Simulation summary

Crystal  Space group  Theory  Result
In1 La6 Sb2 Te3  C2/m  r²SCAN+rVV10  tellurium 5s density of states at the Fermi energy per eV per tellurium atom 0.003; tellurium 5p density of states at the Fermi energy per eV per tellurium atom 0.058
Y6NiSb2  P-62m  r²SCAN+rVV10  yttrium 4d density of states at the Fermi energy per eV per yttrium atom 0.68; nickel 3d density of states at the Fermi energy per eV per nickel atom 0.24; antimony 5s density of states at the Fermi energy per eV per antimony atom 0.010; antimony 5p density of states at the Fermi energy per eV per antimony atom 0.083
Cu1 In1 Nb1  I4mm  r2SCAN meta-GGA  niobium 4d density of states at the Fermi energy per eV per niobium atom 0.79; copper 3d density of states at the Fermi energy per eV per copper atom 0.073; indium 5s density of states at the Fermi energy per eV per indium atom 0.013; indium 5p density of states at the Fermi energy per eV per indium atom 0.12
Cu1 Pd4 Zn8  Pmm2  r2SCAN meta-GGA  palladium 4d density of states at the Fermi energy per eV per palladium atom 0.16; copper 3d density of states at the Fermi energy per eV per copper atom 0.069; zinc 3d density of states at the Fermi energy per eV per zinc atom 0.006
C1 P2 Ti4  Pbam  r2SCAN meta-GGA  titanium 3d density of states at the Fermi energy per eV per titanium atom 1.13; carbon 2p density of states at the Fermi energy per eV per carbon atom 0.036; phosphorus 3p density of states at the Fermi energy per eV per phosphorus atom 0.040
Ag6 La2 Sr1  P6/mmm  r2SCAN meta-GGA  strontium 4d density of states at the Fermi energy per eV per strontium atom 0.64; lanthanum 5d density of states at the Fermi energy per eV per lanthanum atom 1.45; lanthanum 4f density of states at the Fermi energy per eV per lanthanum atom 0.16; silver 4d density of states at the Fermi energy per eV per silver atom 0.041
Al4 Au3 Ca2 Ni1  P4̄m2  r2SCAN meta-GGA  calcium 3d density of states at the Fermi energy per eV per calcium atom 0.45; nickel 3d density of states at the Fermi energy per eV per nickel atom 0.61; gold 5d density of states at the Fermi energy per eV per gold atom 0.097; aluminum 3p density of states at the Fermi energy per eV per aluminum atom 0.51
LaSc2Ni9  P63/mmc  r2SCAN meta-GGA  lanthanum 5d density of states at the Fermi energy per eV per lanthanum atom 0.47; lanthanum 4f density of states at the Fermi energy per eV per lanthanum atom 0.062; scandium 3d density of states at the Fermi energy per eV per scandium atom 0.46; nickel 3d density of states at the Fermi energy per eV per nickel atom 0.83
Fe7SnN2  P4/mmm  r2SCAN meta-GGA  iron 3d density of states at the Fermi energy per eV per iron atom 0.58; tin 5s density of states at the Fermi energy per eV per tin atom 0.083; tin 5p density of states at the Fermi energy per eV per tin atom 0.11; nitrogen 2p density of states at the Fermi energy per eV per nitrogen atom 0.062
Mg2 Ni5 Si4  Fmmm  r2SCAN meta-GGA  nickel 3d density of states at the Fermi energy per eV per nickel atom 0.42; silicon 3p density of states at the Fermi energy per eV per silicon atom 0.33
Sr4Ag3Zn  Pmm2  r2SCAN meta-GGA  strontium 4d density of states at the Fermi energy per eV per strontium atom 0.66; silver 4d density of states at the Fermi energy per eV per silver atom 0.025; zinc 3d density of states at the Fermi energy per eV per zinc atom 0.005
Co1 Mn6 Rh1  P4/mmm  r2SCAN meta-GGA  manganese 3d density of states at the Fermi energy per eV per manganese atom 0.40; cobalt 3d density of states at the Fermi energy per eV per cobalt atom 0.46; rhodium 4d density of states at the Fermi energy per eV per rhodium atom 0.23
Ba1 Ir1 Sr3  Pmn2₁  r²SCAN+rVV10  barium 5d density of states at the Fermi energy per eV per barium atom 0.77; strontium 4d density of states at the Fermi energy per eV per strontium atom 0.51; iridium 5d density of states at the Fermi energy per eV per iridium atom 0.14
LaNi2RhGa4  R-3m  r2SCAN meta-GGA  lanthanum 5d density of states at the Fermi energy per eV per lanthanum atom 0.58; lanthanum 4f density of states at the Fermi energy per eV per lanthanum atom 0.13; nickel 3d density of states at the Fermi energy per eV per nickel atom 0.44; rhodium 4d density of states at the Fermi energy per eV per rhodium atom 0.39; gallium 4s density of states at the Fermi energy per eV per gallium atom 0.046; gallium 4p density of states at the Fermi energy per eV per gallium atom 0.23
ordered Hf₀.₇₅Ti₀.₂₅As₀.₅P₀.₅  P3m1  r2SCAN meta-GGA  hafnium 5d density of states at the Fermi energy per eV per hafnium atom 0.41; titanium 3d density of states at the Fermi energy per eV per titanium atom 0.71; arsenic 4s density of states at the Fermi energy per eV per arsenic atom 0.005; arsenic 4p density of states at the Fermi energy per eV per arsenic atom 0.042; phosphorus 3p density of states at the Fermi energy per eV per phosphorus atom 0.029
Mg14CoSn  P-6m2  r2SCAN meta-GGA  cobalt 3d density of states at the Fermi energy per eV per cobalt atom 0.65; tin 5s density of states at the Fermi energy per eV per tin atom 0.043; tin 5p density of states at the Fermi energy per eV per tin atom 0.45
SrMg2In4  I4/mmm  r2SCAN meta-GGA  strontium 4d density of states at the Fermi energy per eV per strontium atom 0.42; indium 5s density of states at the Fermi energy per eV per indium atom 0.092; indium 5p density of states at the Fermi energy per eV per indium atom 0.40
Au5 Cu4 In1  P4/mmm  r2SCAN meta-GGA  copper 3d density of states at the Fermi energy per eV per copper atom 0.11; gold 5d density of states at the Fermi energy per eV per gold atom 0.078; indium 5s density of states at the Fermi energy per eV per indium atom 0.16; indium 5p density of states at the Fermi energy per eV per indium atom 0.28
Ag1 Ni2 Sc5  I4/mcm  r2SCAN meta-GGA  scandium 3d density of states at the Fermi energy per eV per scandium atom 0.99; nickel 3d density of states at the Fermi energy per eV per nickel atom 0.26; silver 4d density of states at the Fermi energy per eV per silver atom 0.044
Al2 Au5  C2/c  r2SCAN meta-GGA  gold 5d density of states at the Fermi energy per eV per gold atom 0.076; aluminum 3p density of states at the Fermi energy per eV per aluminum atom 0.35
Ge4 Ir5 La2  Fmmm  r2SCAN meta-GGA  lanthanum 5d density of states at the Fermi energy per eV per lanthanum atom 0.50; lanthanum 4f density of states at the Fermi energy per eV per lanthanum atom 0.093; iridium 5d density of states at the Fermi energy per eV per iridium atom 0.35; germanium 4s density of states at the Fermi energy per eV per germanium atom 0.040; germanium 4p density of states at the Fermi energy per eV per germanium atom 0.29
Ir1 La3 Pd2  Cmmm  r2SCAN meta-GGA  lanthanum 5d density of states at the Fermi energy per eV per lanthanum atom 0.60; lanthanum 4f density of states at the Fermi energy per eV per lanthanum atom 0.069; iridium 5d density of states at the Fermi energy per eV per iridium atom 0.24; palladium 4d density of states at the Fermi energy per eV per palladium atom 0.14
Co1 Sn2 Y2  C2/m  r2SCAN meta-GGA  yttrium 4d density of states at the Fermi energy per eV per yttrium atom 0.45; cobalt 3d density of states at the Fermi energy per eV per cobalt atom 0.62; tin 5s density of states at the Fermi energy per eV per tin atom 0.016; tin 5p density of states at the Fermi energy per eV per tin atom 0.19
Cu1 Mg1 Rh2  P4/mmm  r2SCAN meta-GGA  rhodium 4d density of states at the Fermi energy per eV per rhodium atom 1.02; copper 3d density of states at the Fermi energy per eV per copper atom 0.35
Pd5 Pt1 Ti6  Immm  r2SCAN meta-GGA  titanium 3d density of states at the Fermi energy per eV per titanium atom 1.11; palladium 4d density of states at the Fermi energy per eV per palladium atom 0.25; platinum 5d density of states at the Fermi energy per eV per platinum atom 0.28
Mn1 Pd2 Zn1  Pmmm  r2SCAN meta-GGA  manganese 3d density of states at the Fermi energy per eV per manganese atom 0.16; palladium 4d density of states at the Fermi energy per eV per palladium atom 0.075; zinc 3d density of states at the Fermi energy per eV per zinc atom 0.005
In1 Mg5 Rh4  P4/mmm  r2SCAN meta-GGA  rhodium 4d density of states at the Fermi energy per eV per rhodium atom 0.57; indium 5s density of states at the Fermi energy per eV per indium atom 0.074; indium 5p density of states at the Fermi energy per eV per indium atom 0.45
Ir4 Pd1 Ta5  P4/mmm  r2SCAN meta-GGA  tantalum 5d density of states at the Fermi energy per eV per tantalum atom 0.88; iridium 5d density of states at the Fermi energy per eV per iridium atom 0.36; palladium 4d density of states at the Fermi energy per eV per palladium atom 0.23
Ga1 Ni1 Zn1  Pmmm  r2SCAN meta-GGA  nickel 3d density of states at the Fermi energy per eV per nickel atom 0.48; zinc 3d density of states at the Fermi energy per eV per zinc atom 0.007; gallium 4s density of states at the Fermi energy per eV per gallium atom 0.029; gallium 4p density of states at the Fermi energy per eV per gallium atom 0.34
HfNbMo14  Cmmm  r2SCAN meta-GGA  hafnium 5d density of states at the Fermi energy per eV per hafnium atom 0.26; niobium 4d density of states at the Fermi energy per eV per niobium atom 0.33; molybdenum 4d density of states at the Fermi energy per eV per molybdenum atom 0.45
Co2 Ir1 Ti6  Immm  r2SCAN meta-GGA  titanium 3d density of states at the Fermi energy per eV per titanium atom 1.02; cobalt 3d density of states at the Fermi energy per eV per cobalt atom 0.47; iridium 5d density of states at the Fermi energy per eV per iridium atom 0.14
Sb4 Ta1 V4  I4/m  r2SCAN meta-GGA  tantalum 5d density of states at the Fermi energy per eV per tantalum atom 0.28; vanadium 3d density of states at the Fermi energy per eV per vanadium atom 0.66; antimony 5s density of states at the Fermi energy per eV per antimony atom 0.013; antimony 5p density of states at the Fermi energy per eV per antimony atom 0.11